First-principles data

Formula, Symmetry, Theory, Result, experimental value
Ca2UO5, P21/c, DFT (PBEsol), shear modulus 33 GPa; Young's modulus 88 GPa, -
D8m pentatungsten trisilicide, -, DFT (r2SCAN), shear modulus 136 GPa; Young's modulus 353 GPa; Poisson ratio 0.30; density 14.6 g/cm³; hydrostatic bulk modulus 287 GPa; universal anisotropy index 0.12, density 14.4 g/cm³ (298 K)
Cs2AgInCl6 double perovskite, Fm-3m, r2SCAN+rVV10, shear modulus 14.2 GPa; Young's modulus 37.5 GPa; Poisson ratio 0.32; density 4.11 g/cm³; hydrostatic bulk modulus 34.2 GPa; universal anisotropy index 0.10, -
BiSnSbO₆, No. 163, DFT (r2SCAN), shear modulus 66.6 GPa; Young's modulus 173 GPa; Poisson ratio 0.30; density 7.34 g/cm³; hydrostatic bulk modulus 138 GPa; universal anisotropy index 0.60, -
PrIrBr, No. 164, r2SCAN+rVV10, shear modulus 18 GPa; Young's modulus 48 GPa, -
CsRbZn₂MnTe₄, No. 46, r2SCAN+rVV10, shear modulus 12 GPa; Young's modulus 30 GPa, -
norbergite-type Al₃BO₆, -, DFT (r2SCAN), shear modulus 149 GPa; Young's modulus 368 GPa, -
ScPt₂Au, No. 123, DFT (r2SCAN), shear modulus 83.6 GPa; Young's modulus 220 GPa; Poisson ratio 0.31; density 16.1 g/cm³; hydrostatic bulk modulus 196 GPa; universal anisotropy index 0.20, -
La₃GaN, No. 221, DFT (r2SCAN), shear modulus 45 GPa; Young's modulus 110 GPa, -
TiMnPd₆, No. 123, DFT (r2SCAN), shear modulus 65.6 GPa; Young's modulus 175 GPa; Poisson ratio 0.33; density 10.4 g/cm³; hydrostatic bulk modulus 175 GPa; universal anisotropy index 1.5, -
Ca2PdIn, P4/mmm, DFT (r2SCAN), shear modulus 20.9 GPa; Young's modulus 54.7 GPa; Poisson ratio 0.31; density 5.04 g/cm³; hydrostatic bulk modulus 47.0 GPa; universal anisotropy index 1.6, -
hafnium germanate, No. 88, DFT (r2SCAN), shear modulus 104 GPa; Young's modulus 273 GPa, -